Computed values

Formula; Symmetry; Method; Formation enthalpy [eV per atom]
TaIrSi; F-43m; RPA@r²SCAN; -0.7
rhombohedral Al5AsSb4; No. 160; PET-OMAD-S (machine-learned potential); -0.2